[DFT-PBEsol] niobium dioxide (NbO₂) in Pnma, no. 62: volume of the unit cell (Z = 4) = 150.8 Å³